Calculations on CaZn2Ga4 in I4/mmm with GGA-PBEsol yield a cell volume V (14 atoms) of 252.3 Å³.
Calculations on tetragonal LaAu5Cd in I-4m2, no. 119 with r2SCAN meta-GGA yield a cell volume V of 286.6 Å³ and a number of atoms in the cell of 14.
Calculations on tetragonal Rb2CdGeTe4 in I-42m, no. 121 with TPSSh yield a cell volume V of 573.0 Å³ and a number of atoms in the cell of 16.
Calculations on MgVGe in P4/nmm with GGA-PBEsol yield a cell volume V (6 atoms) of 98.28 Å³.
With SevenNet-l3i5+D3(BJ) (machine-learned potential), we obtain for MgI2 in R-3m a cell volume V (hexagonal axes, 9 atoms) of 304.8 Å³.
Calculations on hexagonal GdPtGa in P-62m, no. 189 with r2SCAN meta-GGA yield a cell volume V of 179.5 Å³ and a number of formula units Z of 3.
Calculations on rhombohedral Nb3Ti2Mo2 in R-3m, no. 166 with HISS yield a cell volume V (hexagonal axes) of 351.6 Å³, a number of atoms in the cell of 21 and a volume per atom of 16.74 Å³.
With HSE06 hybrid DFT, we obtain for rhombohedral La2Se3 in R-3c, no. 167 a cell volume V (hexagonal axes) of 1005 Å³ and a number of atoms in the cell of 30.